FeNi₃ (space group I4/mmm, No. 139), element: Fe by r2SCAN => site-to-site spread in ⁵⁷Fe isomer shift (δ_max − δ_min) 0.00 mm/s, line separation of the ⁵⁷Fe quadrupole doublet 0.18 mm/s